DFT results

When 2H-silicon carbide (space group P63mc) (-0.8% biaxial strain in the (0001) plane) is calculated with GGA-PBEsol, the a-axis lattice constant is 3.053 Å, the cell parameter along the c axis is 5.059 Å, the ρ_calc is 3.261 g/cm3, the avg. NN distance rNN is 1.873 Å, the min. C–1NN distance is 1.873 Å and the longest C–X distance (X = first-shell neighbor) is 1.895 Å. In experiments on unstrained SiC (2H (wurtzite), P63mc), a = 3.08, c = 5.05 Å. In experiments on unstrained SiC (2H wurtzite, P63mc), the density is 3.2 g/cm³ (single crystal, X-ray density, X-ray diffraction).
We ran r2SCAN+rVV10 on TlAl3Te5 (space group Cm) and found that its V/N is 34 Å³ per atom.
When RbNbS3 (rubidium niobium sulfide) (space group P63mc) is calculated with r2SCAN+rVV10, the E_form is -1.3 eV/atom.
We ran r²SCAN on CsHgF (cesium mercury fluoride) (space group P4/nmm) and found that its E_form is -1.8 eV/atom.
When GaAlAs2 (gallium aluminum arsenide) (space group R3m) is calculated with r2SCANh, the calculated E_gap is 2.0 eV.
We ran r²SCAN on SrCa2Cd2 (space group P4/mbm) and found that its ρ_calc is 3.87 g/cm3, its energy above the convex hull of competing phases is 30 meV atom⁻¹, its cohesion energy is 1.89 eV/atom and its Fermi-level density of states is 0.80 per eV per atom.
When K2AgTaS4 (potassium silver tantalum sulfide) (space group Fddd) is calculated with r2SCAN+rVV10, the ρ_calc is 3.81 g/cm3, the energy above the convex hull of competing phases is -4 meV atom⁻¹ and the cohesion energy is 4.39 eV/atom.
We ran GW (G0W0 from PBE) on MgO (magnesium oxide) (+4.5% shear strain between [110] and [001]) and found that its calculated E_gap is 7.0 eV. Measurements on unstrained MgO (Fm-3m) find a band gap of 7.8 eV (direct).